DFT results

TiN(001) on V-ended VB2(0001) (aluminium diboride structure) by r2SCAN+rVV10 (remark: this method failed its lab check) → work of separation 3.08 J/m², work of adhesion (at most twice the metal's surface energy) 3.08 J/m²
FeB2 [Pnma], at p = 15 GPa by PET-OMAD-S (machine-learned potential) → mean lattice thermal conductivity at 300 K 59.74 W/(m K), mean lattice thermal conductivity at 300 K with a single isotope of each element 62.00 W/(m K)
NiIrS4 [P21/c] by DFT-r2SCAN → shear modulus 85.3 GPa, Young's modulus 207 GPa, Poisson ratio 0.22, density 6.79 g/cm³, hydrostatic bulk modulus 121 GPa, universal anisotropy index 0.26
MnF4 [I4_1/a] by r2SCAN+U → electrons per atom (filled shells, Mn 3d) 4.6, band centre from the valence band top (filled shells, Mn 3d) -3.72 eV, electrons per atom (filled shells, F 2p) 5.5, band centre from the valence band top (filled shells, F 2p) -2.50 eV